Crystal, Space group, Functional, Result
sodium lutetium copper phosphide NaLuCu2P2, "P-3m1, #164", r2SCAN meta-GGA, "Lu 5d PDOS per atom integrated over occupied states 2.3; Lu 4f PDOS per atom integrated over occupied states 14; lutetium 4f band centre (filled states only, Fermi level at zero) -5.36 eV; Cu 3d PDOS per atom integrated over occupied states 9.7; copper 3d band centre (filled states only, Fermi level at zero) -3.71 eV; P 3p PDOS per atom integrated over occupied states 4.3"
GaMoSbO6, "P42nm, #102", r2SCAN meta-GGA, Sb 5s PDOS per atom integrated over occupied states 0.8; normalized first moment of the occupied Sb 5s projected density of states about the VBM -10.25 eV; Sb 5p PDOS per atom integrated over occupied states 1.1; normalized first moment of the occupied Sb 5p projected density of states about the VBM -7.08 eV; O 2p PDOS per atom integrated over occupied states 5.0; normalized first moment of the occupied O 2p projected density of states about the VBM -5.00 eV